Computed values

Compound & Space group & Case & Method & Longest center-to-vertex distance in the Al coordination polyhedron [Å] & Lattice strain Δd/d0 of the (100) planes [%] \\
\hline
Al3Ni2 & Immm & -1% biaxial strain in the (100) plane & r²SCAN & 3.037 & 0.951 \\